First-principles data

* GdRu4Sn6 [I-42m, tetragonal]: r²SCAN nearest neighbours (Ru–Sn) 2.58 Å, nearest neighbours (Gd–Ru) 3.26 Å
* Ca2CuRh3O8 [Cm, monoclinic]: r²SCAN nearest neighbours (Cu–O) 1.89 Å, nearest neighbours (Rh–O) 2.00 Å, nearest neighbours (Ca–O) 2.20 Å
* Mg4Pd15Cu [P4/mmm, tetragonal]: r²SCAN nearest neighbours (Pd–Cu) 2.71 Å, nearest neighbours (Pd–Pd) 2.71 Å, nearest neighbours (Mg–Pd) 2.77 Å
* RbK2ZnCl5 [I4/mcm, tetragonal]: r2SCAN+rVV10 nearest neighbours (Zn–Cl) 2.25 Å, nearest neighbours (K–Cl) 3.08 Å, nearest neighbours (Rb–Cl) 3.47 Å
* C5H6N2O5 [P-1, triclinic]: r2SCAN+rVV10 nearest neighbours (H–O) 0.97 Å, nearest neighbours (H–N) 1.03 Å, nearest neighbours (C–H) 1.08 Å, nearest neighbours (C–O) 1.22 Å, nearest neighbours (C–C) 1.36 Å
* CePaVO6 [P-31c, trigonal]: r²SCAN nearest neighbours (V–O) 1.96 Å, nearest neighbours (Pa–O) 2.17 Å, nearest neighbours (Ce–O) 2.39 Å
* SrMg2Ni9 [R-3m, rhombohedral]: r²SCAN nearest neighbours (Ni–Ni) 2.38 Å, nearest neighbours (Mg–Ni) 2.80 Å, nearest neighbours (Sr–Ni) 2.82 Å
* LiAl5S8 [F-43m, cubic]: r²SCAN nearest neighbours (Li–S) 2.30 Å, nearest neighbours (Al–S) 2.31 Å
* C12H16Br2CuN8 [C2/c, monoclinic]: r2SCAN+rVV10 nearest neighbours (N–H) 1.02 Å, nearest neighbours (C–H) 1.08 Å, nearest neighbours (C–N) 1.32 Å, nearest neighbours (Cu–N) 1.98 Å, nearest neighbours (H–Br) 2.34 Å
* GaHPo [Cm, monoclinic]: r2SCAN+rVV10 nearest neighbours (H–H) 0.75 Å, nearest neighbours (Ga–Ga) 2.43 Å, nearest neighbours (Ga–Po) 2.76 Å
* V2O3F3 [P1]: r2SCAN+U nearest neighbours (V–O) 1.60 Å, nearest neighbours (V–F) 1.88 Å
* Tb(HSeO3)(SeO3)·2H2O [P2_12_12_1, orthorhombic]: r2SCAN+rVV10 nearest neighbours (H–O) 0.97 Å, nearest neighbours (Se–O) 1.68 Å, nearest neighbours (Tb–O) 2.28 Å
* LaYAg [I4mm, tetragonal]: r²SCAN nearest neighbours (Y–Ag) 3.08 Å, nearest neighbours (La–Ag) 3.37 Å
* KMgCrF6 [P-31c]: r2SCAN+U nearest neighbours (Cr–F) 1.92 Å, nearest neighbours (Mg–F) 1.99 Å, nearest neighbours (K–F) 2.65 Å
* Li3Cu2FeO6 [C2/m, monoclinic]: r2SCAN+U nearest neighbours (Cu–O) 1.99 Å, nearest neighbours (Fe–O) 2.02 Å, nearest neighbours (Li–O) 2.04 Å
* Li2CN2 (lithium cyanamide) [I4/mmm, tetragonal]: r²SCAN nearest neighbours (C–N) 1.23 Å, nearest neighbours (Li–N) 2.06 Å
* antiperovskite La3InC: r²SCAN nearest neighbours (La–C) 2.63 Å, nearest neighbours (La–In) 3.71 Å
* K2Pd2US4 [C2/m, monoclinic]: r²SCAN nearest neighbours (Pd–S) 2.38 Å, nearest neighbours (U–S) 2.65 Å, nearest neighbours (K–S) 3.25 Å
* CsCr3S5 [C2/m]: r²SCAN nearest neighbours (Cr–S) 2.35 Å, nearest neighbours (Cs–S) 3.40 Å
* AgCuO2 [Pmmm]: r²SCAN nearest neighbours (Cu–O) 1.87 Å, nearest neighbours (Ag–O) 2.24 Å
* P4O6S [P2_1/c, monoclinic]: r2SCAN+rVV10 nearest neighbours (P–O) 1.60 Å, nearest neighbours (P–S) 1.90 Å
* MnCo [Imma, orthorhombic]: r²SCAN nearest neighbours (Co–Co) 2.38 Å, nearest neighbours (Mn–Co) 2.51 Å
* K2NiP2 [Cmcm]: r²SCAN nearest neighbours (P–P) 2.18 Å, nearest neighbours (Ni–P) 2.24 Å, nearest neighbours (K–Ni) 3.23 Å, nearest neighbours (K–P) 3.30 Å
* KSrCrCl6 [P-31c, trigonal]: r2SCAN+U+rVV10 nearest neighbours (Cr–Cl) 2.37 Å, nearest neighbours (Sr–Cl) 2.88 Å, nearest neighbours (K–Cl) 3.07 Å
* Tl2(SeH)I [P2_1/m, monoclinic]: r2SCAN+rVV10 nearest neighbours (H–Se) 1.48 Å, nearest neighbours (Tl–Se) 3.19 Å, nearest neighbours (H–I) 3.23 Å
* AgSbCl6 [P4_2/m, tetragonal]: r2SCAN+rVV10 nearest neighbours (Sb–Cl) 2.38 Å, nearest neighbours (Ag–Cl) 2.65 Å
* holmium gallium garnet (Ho3Ga5O12): r²SCAN nearest neighbours (Ga–O) 1.84 Å, nearest neighbours (Ho–O) 2.33 Å
* Ba4PdTaO8 [Cmmm]: r²SCAN nearest neighbours (Ta–O) 1.97 Å, nearest neighbours (Pd–O) 2.06 Å, nearest neighbours (Ba–O) 2.62 Å
* C13H14N4O4 [P-1, triclinic]: r2SCAN+rVV10 nearest neighbours (C–C) 1.38 Å
* TlRu(SO4)2 [C2/m, monoclinic]: r²SCAN nearest neighbours (S–O) 1.45 Å, nearest neighbours (Ru–O) 2.03 Å, nearest neighbours (Tl–O) 2.98 Å
* Y2Ni3 [Fdd2, orthorhombic]: r²SCAN nearest neighbours (Ni–Ni) 2.40 Å, nearest neighbours (Y–Ni) 2.81 Å
* ordered ZrI0.5Cl2.5 [Amm2, orthorhombic]: r2SCAN+rVV10 nearest neighbours (Zr–Cl) 2.53 Å, nearest neighbours (Zr–I) 2.86 Å